Simulation summary

- BaAl2 (Fd-3m): r2SCAN meta-GGA average Bader volume of Ba 26.5 Å^3, average Bader volume of Al 25.2 Å^3
- Sr4BiTe3 (Pm-3m): r2SCAN+rVV10 reflectance at 450 nm 22 %, reflectance at 550 nm 16 %, reflectance at 633 nm 12 %, reflectance at 650 nm 12 %
- CeHgSbO (P4/nmm): r2SCAN meta-GGA Ce–O nearest-neighbor distance 2.42 Å, Hg–Sb nearest-neighbor distance 2.94 Å
- Pb2Hf2ZrO8 (C2/m), at 20 GPa: DFT (PBEsol) E_onset (α = 10 μm⁻¹) 3.618 eV, R(589 nm) 18.37 %, RI at 589 nm 2.500, Im(ñ) at 589 nm 0.000, RI at 193 nm 2.551, Im(ñ) at 193 nm 1.403
- (11-1)-oriented monoclinic fergusonite-type holmium niobate surface, outermost layer O, subsurface Ho, from the bulk band edges: HSE06 hybrid DFT (remark: 4f levels left out) surface ionization energy 6.66 eV
- (100)-oriented BaNdInO4 surface (P2_1/c), outermost layer O, subsurface Ba, from the bulk band edges: r2SCAN meta-GGA (remark: 4f levels left out) surface EA 2.87 eV
- BaB2Se6 (Cmce), vacant selenium site, site 16g at 0.21 0.19 0.59: r2SCAN with HSE06 band edges (remark: further charges may be stable) no. of unpaired electrons for defect charge +1 1, no. of unpaired electrons for defect charge 0 0.00
- K2CoCl4 (P21/c): r2SCAN+U+rVV10 energy above the ground-state hull 2 meV per atom, density 2.42 g/cm^3
- HfCu4Si2 (P42/mnm): r2SCAN meta-GGA cell volume per atom 13.3 Å³/atom
- In5GaN4Sb2 (Pmm2): PET-MAD-S 1.6 (machine-learned potential) cell volume per atom 20.1 Å³/atom
- ZrRh2Ag (P4/mmm): r2SCAN meta-GGA EFG tensor eigenvalue Vzz for Ag -5.11 ×10²¹ V/m², EFG asymmetry parameter η at the Ag site 0.00
- MnGa (R-3m), at 600 K: r2SCAN meta-GGA median free path ℓ of the phonons that carry heat 11 nm, median phonon group velocity (heat-carrying modes) 2.5 km/s, τ_median of heat-conducting phonons 3.2 ps
- HfZr2Ga3Al6 (Fmmm): MACE-MPA-0 (machine-learned potential) enthalpy of formation -0.46 eV per atom
- BaZrN2 (P4/nmm): the study of doping limits (r2SCAN, against HSE06's band edges) E_CBM − E_pin for n-type doping -0.97 eV, p-type pinning level E_pin − E_VBM 0.44 eV
- Ti2V2C3 (R3m), -2% biaxial strain in the (0001) plane: PET-OMat-S (machine-learned potential) elastic strain energy 11.36 meV per atom, mean in-plane normal stress in the tension-positive convention -8.743 GPa
- Sc2TaN3 (P63/mmc): r2SCAN meta-GGA enthalpy of formation -1.98 eV per atom